| crystal | space group | theory | result |
|---|---|---|---|
| Y3NpS4 | R-3m, No. 166 | r²SCAN | minimum Y–S interatomic distance 2.74 Å; minimum Np–S interatomic distance 2.82 Å |
| Pt2RhTe6 | P-31m, No. 162 | r2SCAN+rVV10 | minimum Rh–Te interatomic distance 2.65 Å; minimum Pt–Te interatomic distance 2.70 Å |
| NiPdSe | Pnma | r²SCAN | minimum Ni–Se interatomic distance 2.33 Å; minimum Pd–Se interatomic distance 2.56 Å |
| Na3Ce2AgSe6 | C2/m, No. 12 | r2SCAN+rVV10 | minimum Ce–Se interatomic distance 2.85 Å; minimum Ag–Se interatomic distance 2.93 Å; minimum Na–Se interatomic distance 2.95 Å |